| crystal | symmetry | method | bulk modulus [GPa] |
|---|---|---|---|
| Cr4RhIr | F-43m | r²SCAN | 288 |